When a C₃Nb₂V₂(001) slab (C2/m, No. 12) (10.0-Å-thick slab) is calculated with r²SCAN+SOC (remark: doubtful: it includes the strain energy of another functional's geometry), the specific surface energy is 2.36 J/m^2.